Crystal; Symmetry; Theory; Result
In2Al4P3Sb3; P3m1; r2SCAN; conventional cell volume (Z = 1) 318.1 Å³
NiFe; R-3m; PBE; "conventional cell volume (hexagonal axes) 67.94 Å³; number of formula units Z 3"